First-principles data

half-Heusler hafnium nickel stannide (F-43m) by r2SCAN+D4 => cell volume (Z = 4) 223.0 Å³
orthorhombic calcium titanium trioxide by HSE06 => cell volume 221.4 Å³, number of atoms in the cell 20